Simulation summary

When Cl6 Na1 Pu2 (P42/mnm, #136) is calculated with r2SCAN+rVV10, the magnetization is 0.48 T. We ran DFT (PBEsol) on the (001) surface of FeTi2O5 (Cmcm) (5.0 Å film) and found that its magnetic moment per atom is 0.5 μ_B/atom. When As1 H1 Mg1 Ra1 (P3m1, #156) is calculated with DFT (r2SCAN), the lowest zone-center optical phonon frequency (negative if imaginary) is 87.61 cm^-1. We ran DFT (r2SCAN) on SrAlSn3 (C2/m) and found that its width of the hyperbolic region is 0.00 eV and its avg. Im ε_inter for λ from 800 to 2500 nm is 48. We ran r2SCAN+rVV10 shifted to the HSE06 gap on C12H10Cl2N2O4Pd (P-1) and found that its energy at which direct absorption first reaches 1 per micrometre is 3.58 eV, its calculated blueshift of the absorption onset from the bandgap is 0.85 eV, its energy at which direct absorption first reaches 10 per micrometre is 4.12 eV, its coefficient of direct absorption for 589 nm light is 0.00 per μm and its ideal solar conversion efficiency of a 0.5 micron thick PV cell without phonon-assisted absorption is 2.7 %. When Cl1 Rh1 Te1 (C2/m, #12) (T = 300 K) is calculated with r2SCAN+rVV10, the grain-interior phonon thermal conductivity parallel to a at 100 nm grain size is 2.0 W m⁻¹ K⁻¹, the intragrain lattice thermal conductivity along b for a grain size of 100 nm is 11 W m⁻¹ K⁻¹ and the κL ∥ c (within one 100 nm grain) is 6.1 W m⁻¹ K⁻¹. We ran MS1 on Cr12 Pd1 Rh3 (Fm-3, #202) and found that its enthalpy of formation is 0.3 eV/atom. When C7H9FO3 (P212121, #19) is calculated with r2SCAN+rVV10, the splitting of the top two valence bands is 0.00 eV. When Ca1 O5 Sn2 (Cmcm, #63) (T = 600 K) is calculated with DFT (r2SCAN), the cubic anharmonic force as a percentage of the harmonic force at classical thermal displacements is 20, the percent 4-phonon contribution to τ⁻¹ of heat-carrying phonons is 23 and the percentage contribution of tunneling to thermal conductivity is 22. We ran DFT (r2SCAN) on O6 Ta1 V2 (P42/mnm, #136) and found that its volume is 11 Å³ per atom. We ran r2SCAN+rVV10 with HSE06 band edges on Sr at the Cs position (Sr_Cs) in Cs2TeI6 (cesium hexaiodotellurate(IV)) (Fm-3m, #225) (remark: further charges may be stable) and found that its ZPL for capture of a valence-band hole (initial charge state 0) is 1.40 eV, its reorganization energy for hole capture by the q = 0 defect is 0.60 eV, its mean phonon energy of the q → q + 1 hole-capture transition with q = 0 is 10 meV, its lower-bound estimate of the Huang–Rhys parameter S for hole trapping in charge state 0 is 60.5, its classical activation energy for non-radiative capture of a hole by the defect with charge 0 is 0.26 eV and its free-to-bound emission peak (radiative hole capture, initial q = 0) is 0.80 eV. We ran DFT (r2SCAN) on ordered Hg0.25Cd0.75O (Pmn21, #31) and found that its one-dimensional rms displacement of Hg atoms at 0 K is 0.043 angstrom, its one-dimensional rms displacement of Cd atoms at 0 K is 0.044 angstrom and its one-dimensional rms displacement of O atoms at 0 K is 0.061 angstrom. We ran hybrid DFT (HSE06) on Br5 K2 V1 (C2, #5) and found that its size of the largest magnetic moment inside any vanadium atomic sphere is 1.81 μB. When Cl6 Mg1 Ni2 (C2/m, #12) is calculated with r2SCAN+rVV10, the volume is 20 Å³ per atom. When amorphous 33.3In2O3–32HfO2–18.7ZnO–16SnO2 (mol%) is calculated with r2SCAN+rVV10 (remark: a learned potential made the glass; this method failed its lab check; its conductivities tend to be low), the Allen-Feldman thermal conductivity at 100 K is 0.437 W m⁻¹ K⁻¹, the Allen-Feldman thermal conductivity at 150 K is 0.576 W m⁻¹ K⁻¹, the Allen-Feldman thermal conductivity at 200 K is 0.675 W m⁻¹ K⁻¹, the Allen-Feldman thermal conductivity at 250 K is 0.744 W m⁻¹ K⁻¹, the Allen-Feldman thermal conductivity at 400 K is 0.851 W m⁻¹ K⁻¹ and the Allen-Feldman thermal conductivity at 500 K is 0.883 W m⁻¹ K⁻¹. When PbCdSnTe3 (P3m1) (+3.6% biaxial strain in the (0001) plane, other dimensions held) is calculated with HSEsol, the calculated smallest valence-to-conduction band gap at the same k-point is 1.082 eV. When Fe1 Ga3 Sc1 (Pm-3m, #221) is calculated with DFT (r2SCAN), the density of states at the Fermi level is 0.40 per eV per atom. When Cl2 O4 Pb1 Sb2 Sn1 (Amm2, #38) is calculated with MACE-MPA-0 (machine-learned potential), the Debye temperature from elastic constants is 221.3 K. We ran hybrid DFT (HSE06) on MgHgSn2P4 (I-4) (+1.6% uniaxial strain along [001]) and found that its lowest zone-center optical phonon frequency (negative if imaginary) is 55.79 cm^-1. We ran DFT (r2SCAN) on Ge6 Rh7 Sc4 (Im-3m, #229) and found that its calculated electronic band gap is 0.0 eV. When Cs2 H3 Li1 (Cmcm, #63) is calculated with DFT (r2SCAN), the calculated minimum direct band gap is 3.49 eV. When InPF6 (R-3) is calculated with mBEEF, the calculated smallest valence-to-conduction band gap at the same k-point is 5.358 eV. We ran the RPA on formation and cohesion (on r2SCAN's orbitals) on In8 Li2 Pt1 (P4/mmm, #123) and found that its atomisation energy per atom within the random phase approximation (RPA) is 2.81 eV/atom. We ran DFT (r2SCAN) on Ta4FePt (P4/mcc) and found that its enthalpy of formation is -0.2 eV/atom. When Ba3Pt2Sn7 (Cmmm) is calculated with DFT (r2SCAN), the ε1 at 633 nm is -4.9 and the ε″(633 nm) is 17. When crystalline Ta3HfC4 on top of amorphous Al2O3, interfacial oxygen 4.5 nm⁻² is calculated with DFT (r2SCAN) (remark: a learned potential made the glass), the workfunction of the detached gate metal is 4.797 eV. When β-disodium manganese diphosphate is calculated with r2SCAN+U shifted to the HSE06 gap, the refractive index n at 36° from [100] (λ = 589 nm) is 1.58, the n(589 nm) at 33° from the b axis is 1.59 and the refractive index (589 nm, 56° from c) is 1.59. We ran DFT (r2SCAN) on Na3Mn3TaSe8 (R-3m) and found that its calculated energy gap Eg in the insulating spin channel is 1.16 eV. When Hf2Co3Ga (P63/mmc) is calculated with DFT (r2SCAN), the ε1 at 633 nm is 0.60 and the ε″(633 nm) is 24. When Cu3 Ga1 Pt4 (I4/mmm, #139) is calculated with DFT (r2SCAN), the partial DOS of Pt 5d states at EF per eV and Pt atom is 0.34, the partial DOS of Cu 3d states at EF per eV and Cu atom is 0.22, the partial DOS of Ga 4s states at EF per eV and Ga atom is 0.066 and the partial DOS of Ga 4p states at EF per eV and Ga atom is 0.24. When B6 Os1 Y2 (Pbam, #55) is calculated with DFT (r2SCAN), the occupation n_4d per Y atom is 2.0, the Y 4d-band center vs. EF (occupied states) is -4.16 eV, the occupation n_5d per Os atom is 6.7, the Os 5d-band center vs. EF (occupied states) is -3.64 eV, the occupation n_2p per B atom is 2.5 and the B 2p-band center vs. EF (occupied states) is -4.59 eV. We ran DFT (r2SCAN) on Ag1 Ba1 Ge1 In2 (I4mm, #107) (remark: metallic, and in good metals electrons carry most of the heat) and found that its bulk-to-shear modulus ratio is 1.89, its compressional wave velocity is 3.53 km/s, its vt is 1.97 km/s, its mean sound velocity vm is 2.19 km/s, its TD is 219 K and its κ_min is 0.47 W m⁻¹ K⁻¹.